Crystal  Symmetry  Theory  Remark  Result
C5Si4Sn  P3m1  GFN1-xTB (tight binding)  -  cell volume 116.5 Å³; number of formula units Z 1; volume per atom 11.65 Å³
Br6GeSbTl  P312  PBEsol  -  cell volume (Z = 1) 313.6 Å³; volume per atom 34.84 Å³
F12GaRb4V  P-3m1  PBEsol  -  cell volume 308.4 Å³; number of formula units Z 1
IrScSi3  I4mm  r2SCAN  -  cell volume 161.8 Å³; number of atoms in the cell 10
AsBaNa  P4/nmm  vdW-DF3-opt2  -  cell volume (Z = 2) 178.0 Å³; volume per atom 29.67 Å³
Al2BP3  C222  PBEsol  -  cell volume (Z = 4) 411.5 Å³
AlGaO3  R3c  SevenNet-l3i5+D3(BJ) (machine-learned potential)  -  cell volume (hexagonal axes, 30 atoms) 276.2 Å³
D03 Ni3Sn  -  PBEsol  -  cell volume 200.0 Å³; number of atoms in the cell 16
Ga3Ru4Zr2  C2/m  r2SCAN  -  cell volume 278.6 Å³; number of formula units Z 2; volume per atom 15.48 Å³
Bi2Ge2Te5  R3m  LDA  -  cell volume (hexagonal axes) 817.2 Å³; number of formula units Z 3; volume per atom 30.27 Å³
Au2AgGa  P-4m2  r2SCAN  -  cell volume (Z = 18) 1286 Å³
AcFr2S4Y  R-3m  r2SCAN  -  cell volume (hexagonal axes, Z = 3) 793.4 Å³; volume per atom 33.06 Å³
H6Ni2Sr  P6/mmm  r2SCAN  -  cell volume 78.84 Å³; number of atoms in the cell 9
Ag14AuSn  Amm2  r2SCAN  -  cell volume (Z = 2) 565.1 Å³
MnFe5GeGa  Amm2  HSE06  doubtful  cell volume 216.5 Å³; number of atoms in the cell 16
InAl4As2Sb3  Cm  PBEsol  -  cell volume 546.8 Å³; number of atoms in the cell 20
AlAs2Ga2P  Imm2  PBEsol  -  cell volume 262.6 Å³; number of atoms in the cell 12
CMo2  Pbcn  PBE  -  cell volume 149.8 Å³; number of atoms in the cell 12
CoNiO3  P-1  r²SCAN+U  -  cell volume (Z = 2) 91.40 Å³
Cr5O12  Pbcn  r²SCAN+U  -  cell volume (Z = 4) 808.5 Å³
Al2N4ScY  Cm  LDA  -  cell volume (16 atoms) 168.6 Å³
YNiGe2  Cmcm  PET-OMAD-S (machine-learned potential)  -  cell volume (16 atoms) 275.6 Å³
Ni6S2Si  I4mm  PET-OMat-S (machine-learned potential)  -  cell volume (Z = 2) 219.0 Å³
TaNbC2  P-6m2  SevenNet-0 (machine-learned potential)  -  cell volume 47.00 Å³; number of formula units Z 1